crystal & space group & system & method & remark & magnetic moment per atom [μ_B/atom] \\
\hline
Co3 Fe3 Pd2 & P3m1 & same cell size and shape as Co$_{3}$Pd$_{2}$Ge$_{3}$ & LDA & - & 1.7 \\
UCuC2 & P4/nmm & (100) surface, 5.2 Å film & r²SCAN & - & 0.6 \\
Co2 Cu2 La5 & Ima2 & - & r²SCAN & - & 0.0 \\
Gd2ZrO5 & Cmcm & - & r²SCAN & - & 0.0 \\
Cu3 F6 K1 O8 P3 & C2/c & - & r2SCAN+U & - & 0.1 \\
V3NiB5 & Cmcm & - & r²SCAN & - & 0.0 \\
Br12 Os1 S2 & C2/m & P = 0.5 GPa & rVV10 & - & 0.1 \\
Co2 Pt1 Ti1 & P4/mmm & biaxial ε$_{∥}$ = -2.25%, (001) plane & mBEEF & doubtful & 0.5 \\
Hf15 Mo1 O32 & Cm & - & r²SCAN & the magnetic order is undecided & 0.0 \\
Al4 C4 Ge1 & Pnnm & - & r²SCAN & - & 0.0 \\
Pb1 Sr4 Tl3 & I4/mmm & - & r²SCAN & - & 0.0 \\
Pt12 V1 Y3 & P4/mmm & - & r²SCAN & - & 0.1 \\